Task: estimate the r2SCAN with HSE06 band edges result for a Se_Zn center in MgZn₇Se₈ (F4̄3m) (site 4b at 0.5 0.5 0.5).
Answer: number of unpaired electrons per defect of charge +2 0.00, number of unpaired electrons per defect of charge +1 1, number of unpaired electrons per defect of charge 0 0.00, number of unpaired electrons per defect of charge -1 1 and number of unpaired electrons per defect of charge -2 0.00

Q: What does r2SCAN with HSE06 band edges give for Co on Al's site in Ca3AlP3 (Pnma)?
A: The number of unpaired electrons per defect of charge 0 is 4, the number of unpaired electrons per defect of charge -1 is 3 and the number of unpaired electrons per defect of charge -2 is 2.

Task: estimate the r2SCAN with HSE06 band edges result for a Hᵢ center in Ba₂CaPd₃O₆ (Fmmm) (remark: further charges may be stable).
Answer: number of unpaired electrons per defect of charge +1 0.00 and number of unpaired electrons per defect of charge 0 1

Task: estimate the r2SCAN+rVV10 with HSE06 band edges result for a V_Sr center in SrCa₃Te₄ (Cmmm).
Answer: number of unpaired electrons per defect of charge -1 1 and number of unpaired electrons per defect of charge -2 0.00

Task: estimate the r2SCAN with HSE06 band edges result for N on Si's site in alpha-Si3N4 (P31c) (site 6c at 0.08 0.51 0) (remark: further charges may be stable).
Answer: number of unpaired electrons per defect of charge +1 0.00, number of unpaired electrons per defect of charge 0 1, number of unpaired electrons per defect of charge -1 0.00, number of unpaired electrons per defect of charge -2 1 and number of unpaired electrons per defect of charge -3 0.00

Task: estimate the r2SCAN with HSE06 band edges result for a v_As center in Ag₂VO₂(AsO₄) (P1̄).
Answer: number of unpaired electrons per defect of charge -5 0.00

Task: estimate the r2SCAN+rVV10 with HSE06 band edges result for Al on Be's site in alpha-BeI2 (Ibam).
Answer: number of unpaired electrons per defect of charge +1 0.00, number of unpaired electrons per defect of charge 0 1 and number of unpaired electrons per defect of charge -1 0.00

Q: What does r2SCAN with HSE06 band edges give for Ga on C's site in C (Fd-3m) (remark: further charges may be stable)?
A: The number of unpaired electrons per defect of charge 0 is 1 and the number of unpaired electrons per defect of charge -1 is 0.00.

Task: estimate the r2SCAN+rVV10 with HSE06 band edges result for an O_P center in CuP₁₀ (P1̄) (site 2i at 0.25 0.91 0.55).
Answer: number of unpaired electrons per defect of charge +1 0.00, number of unpaired electrons per defect of charge 0 1 and number of unpaired electrons per defect of charge -1 0.00

Q: What does r2SCAN+rVV10 with HSE06 band edges give for H vacancy in C7H10Al3FNO12P3 (P-1) (site 2i at 0.07 0.42 0.41)?
A: The number of unpaired electrons per defect of charge 0 is 1 and the number of unpaired electrons per defect of charge -1 is 0.00.

Task: estimate the r2SCAN with HSE06 band edges result for a V_F center in Cs₂ZrF₆ (P3̄m1).
Answer: number of unpaired electrons per defect of charge +1 0.00, number of unpaired electrons per defect of charge 0 1 and number of unpaired electrons per defect of charge -1 0.00

Q: What does r2SCAN+rVV10 with HSE06 band edges give for a Cr_Si center in orthorhombic SiSe₂ (Ibam) (remark: further charges may be stable)?
A: The number of unpaired electrons per defect of charge +1 is 1, the number of unpaired electrons per defect of charge 0 is 2 and the number of unpaired electrons per defect of charge -1 is 3.